We ran r2SCAN on MgRuIn in Cmcm, No. 63 and found that its formation energy relative to the convex hull is 90 meV per atom, its cohesive energy of the solid is 3.56 eV per atom, its Fermi-level density of states is 0.43 per eV per atom, its band value of the electronic specific heat coefficient is 3.03 mJ/(mol K²) and its crystallographic density D_x is 7.58 g/cc.
We ran r2SCAN on LaAgAu4Ga2 in R-3m, No. 166 and found that its formation energy relative to the convex hull is 96 meV per atom, its cohesive energy of the solid is 3.69 eV per atom, its Fermi-level density of states is 0.32 per eV per atom, its band value of the electronic specific heat coefficient is 6.00 mJ/(mol K²), its crystallographic density D_x is 12.12 g/cc and its formation energy per atom including spin-orbit coupling is -0.420 eV per atom.
We ran PBEsol+DMFT on PtCoSn in C2/m, No. 12 and found that its electronic specific heat coefficient C_el/T is 15.237 mJ/(mol K²).
When LaMnSiN in P4/nmm, No. 129 (-3.6% uniaxial strain along [001], other dimensions held) is calculated with PBEsol+DMFT, the electronic specific heat coefficient C_el/T is 25.236 mJ/(mol K²).
We ran PBEsol+DMFT on MoPdNi4 in F-43m, No. 216 and found that its electronic specific heat coefficient C_el/T is 15.072 mJ/(mol K²).
We ran r²SCAN+U on quadruple perovskite PrCu3Mn4O12 in Im-3, No. 204 and found that its formation energy relative to the convex hull is 0.0 meV per atom, its Fermi-level density of states is 0.15 per eV per atom, its band value of the electronic specific heat coefficient is 6.8 mJ/(mol K²), its crystallographic density D_x is 6.32 g/cc and its M_tot (excl. 4f) is 10.00 μB per formula unit.
When CaAl2O(BO3)2 in R-3c, No. 167 is calculated with r2SCAN, the V(300 K) is 13.12 Å3/atom, the mass density at 300 K is 2.40 g/cc, the static-lattice bulk modulus is 109 GPa, the volumetric elastic modulus at 0 K is 106 GPa, the volumetric elastic modulus at 300 K is 107 GPa and the constant-pressure heat capacity at 300 K is 184 J/(mol K).
We ran r2SCAN on Zn2InGa2 in P4/mbm, No. 127 and found that its formation energy relative to the convex hull is 134 meV per atom, its cohesive energy of the solid is 2.07 eV per atom, its Fermi-level density of states is 0.39 per eV per atom, its band value of the electronic specific heat coefficient is 4.60 mJ/(mol K²) and its crystallographic density D_x is 6.94 g/cc.